formula  space group  system  functional  result
SrY3  P-6m2  -  r2SCAN meta-GGA  electric field gradient Vzz at Sr -8.51 ×10²¹ V/m²; unsigned quadrupole coupling constant (QCC) of Sr 62.8 MHz; highest-frequency Sr NQR line 10.5 MHz
C₁₄H₂₀Co₃N₂₂O₁₀  P-1, No. 2  -  r2SCAN+rVV10  μ_0M_s 0.14 T
C₁₀H₆CuN₆O₈  P-1, No. 2  -  r2SCAN+rVV10  average atomic basin volume of copper from Bader analysis 9.2 Å³; average atomic basin volume of carbon from Bader analysis 8.4 Å³; average atomic basin volume of oxygen from Bader analysis 15.5 Å³; average atomic basin volume of nitrogen from Bader analysis 10.5 Å³; average atomic basin volume of hydrogen from Bader analysis 5.4 Å³
Ni₂Zn  C2/m, No. 12  -  r2SCAN meta-GGA  net magnetic moment μ 0.2 μ_B/atom
Mg₂Pt₄Zn₂B  I4/mmm, No. 139  -  PET-OMAD-S (machine-learned potential)  lowest zone-center optical phonon frequency (negative if imaginary) 68.58 cm^-1
Mg₂Si₂As₃P  C2, No. 5  Ge-for-As substitution  r2SCAN, against HSE06's band edges  donor depth below Ec 1.76 eV; acceptor energy level EA measured from the top of the valence band 0.98 eV; depth of the deepest CTL from the closest band edge 0.86 eV; defect emission peak energy 0.77 eV; classical barrier for nonradiative carrier capture 0.72 eV
LiBiMgF₆  P-31c, No. 163  -  r2SCAN meta-GGA  avg. Bader charge (Li) 0.92 e; avg. Bader charge (Bi) 2.30 e; avg. Bader charge (Mg) 1.79 e; avg. Bader charge (F) -0.83 e
In₂GeS  I-42d, No. 122  -  r2SCAN+rVV10  shear modulus of elasticity 23 GPa; modulus of elasticity 60 GPa